HSE06 predicts that a neutral Sb vacancy in In4N2AsSb (Pmm2) (32-atom cell) has a density of states N(E) averaged over approximately EF ± 0.4 eV of 0.169 states/eV per atom.
HSE06 predicts that Zr₂TaRu₆In₃ (Cmmm, #65) has a density of states N(E) averaged over approximately EF ± 0.4 eV of 0.306 states/eV per atom, a modulus of rigidity (Hill average) of 104.7 GPa, a Young's modulus (Voigt–Reuss–Hill average) of 268.2 GPa, an ω_max(Γ) of the simulation cell of 245.2 1/cm, a Poisson's ratio (Hill) of 0.281 and an isotropic aggregate VP of 5.565 km s⁻¹.
TM gives In₃Te₄ (R-3m, #166) a density of states N(E) averaged over approximately EF ± 0.4 eV of 0.242 states/eV per atom.
HISS predicts that PtMn (P4/mmm, #123) (+1.5% strain applied along the [100] axis) (remark: doubtful: the run may have ended in a false, metastable or unconverged electronic or spin state) has a density of states N(E) averaged over approximately EF ± 0.4 eV of 0.213 states/eV per atom and a largest atomic spin magnetic moment of 4.510 μB. In the lab, unstrained PtMn (tetragonal, P4/mmm) shows an ordered moment of 4.3 μB (for Mn, 290 K).
r2SCAN+SOC predicts that a magnesium-on-calcium substitution in Ca₂LaAl₉ (R-3m, #166) (1 out of 8) has a density of states N(E) averaged over approximately EF ± 0.4 eV of 0.411 states/eV per atom.
r2SCAN predicts that Pt₂Rh₂CuAl₃ (Pmm2, #25) (2:2 superlattice) has a density of states N(E) averaged over approximately EF ± 0.4 eV of 0.273 states/eV per atom.
HSE06 gives a neutral molybdenum vacancy defect (site 1 of 3) in TaMo₃Se₇Te (P3m1, #156) (periodic cell with 36 atoms) a density of states N(E) averaged over approximately EF ± 0.4 eV of 0.299 states/eV per atom.
PBEsol gives Ag₂SnBiTe₄ (Imma, #74) (Imma site ordering, fraction of unlike pairs = 62%) a density of states N(E) averaged over approximately EF ± 0.4 eV of 0.403 states/eV per atom and a relative energy vs. P2/m ordering of 55.21 meV per atom.
r2SCAN predicts that YbP (Fm-3m) (remark: doubtful) has a density of states N(E) averaged over approximately EF ± 0.4 eV of 4.862 states/eV per atom.
r2SCAN gives BaFe₂Al₉ (P6/mmm, #191) a density of states N(E) averaged over approximately EF ± 0.4 eV of 0.564 states/eV per atom.
PBEsol predicts that a bismuth-on-tin substitution in Sr₂Ni₄SnAs₃ (P-4m2, #115) (1 out of 4) has a density of states N(E) averaged over approximately EF ± 0.4 eV of 0.627 states/eV per atom.
rMS-RPBEl predicts that a fluorine-on-hydrogen substitution (1-fold site) in Ca₄Rh₃H₁₂ (Im-3m, #229) (1 out of 24) (remark: doubtful) has a density of states N(E) averaged over approximately EF ± 0.4 eV of 0.139 states/eV per atom.
HSE12s predicts that MgAl₁₁N₈As₄ (P3m1, #156) (middle dopant–dopant configuration) has a density of states N(E) averaged over approximately EF ± 0.4 eV of 0.069 states/eV per atom.
r2SCAN+rVV10+SOC predicts that Cs2Cd2AsBi (P4mm) has a density of states N(E) averaged over approximately EF ± 0.4 eV of 0.076 states/eV per atom.
PBEsol predicts that MoCoGe (Pnma, #62) has a density of states N(E) averaged over approximately EF ± 0.4 eV of 0.931 states/eV per atom.
HSE12s gives La₄Zr₃TiBi₂Sb₂ (C2, #5) a density of states N(E) averaged over approximately EF ± 0.4 eV of 0.712 states/eV per atom, a spin polarization ratio near the Fermi energy of -3.57 % and a largest atomic spin magnetic moment of 1.746 μB.